Computed values

formula & space group & theory & result & lab value \\
\hline
Li2TeO4 & P4122 & r2SCAN+D4 & ρ$_{calc}$ 4.57 g/cm3; decomposition energy ΔE$_{d}$ (compound minus competing phases) -46 meV per atom & density = 4.48 g/cm³ (tetragonal, distorted inverse spinel, measured density) \\
Na$_{3}$Ga$_{3}$(TeO$_{6}$)(AsO$_{4}$)$_{2}$ & P321, #150 & GGA-PBEsol & ρ$_{calc}$ 4.36 g/cm3; decomposition energy ΔE$_{d}$ (compound minus competing phases) -6 meV per atom & - \\
ScTaMo4 & C2/m & r²SCAN & ρ$_{calc}$ 10.06 g/cm3; avg. NN distance r$_{NN}$ 2.725 Å; lattice constant a 10.37 Å; lattice parameter b 3.183 Å; unit-cell edge length c 6.407 Å; β angle of the conventional unit cell 107.9 degrees & - \\
Sc$_{6}$MnGeN & F$\bar{4}$3m, #216 & GGA-PBEsol & ρ$_{calc}$ 4.157 g/cm3; avg. NN distance r$_{NN}$ 2.351 Å; lattice constant a 8.695 Å; average Mn-site bond length (12 nearest neighbors) 3.074 Å & - \\